Calculated properties

Calculations on K2MoO4 (potassium molybdate) (C2/m) with r2SCAN (remark: without LO-TO splitting) yield a top optical phonon of 910 cm-1.
With r2SCAN+U, we obtain for Cu2MnCl4 (I-4) a net moment of 0.00 μB/atom.
With r2SCAN, we obtain for V2Co21B6 (Fm-3m) a density of 8.37 g/cm³, an energy above competing phases of 39 meV/atom, a cohesive energy of 5.19 eV/atom and a states at Fermi level of 0.71 per eV per atom.
Calculations on Tl2In2SeS3 (P-3m1) with r2SCAN+rVV10 yield a density of 6.90 g/cm³, an energy above competing phases of 11 meV/atom and a cohesive energy of 3.43 eV/atom.